Simulation summary

PtAsP (space group P2₁3) by HSE06 -> complexity factor of the holes in HSE06 7.6, hole mass in HSE06, in the lightest direction 0.22 mₑ, hole mass in HSE06, in the heaviest direction 0.22 mₑ, least vertical distance from the holes' band to the next, near its edge, in HSE06 0.60 eV, assured complexity factor of the holes in HSE06 7.6, assured density-of-states mass of the holes in HSE06 0.87 mₑ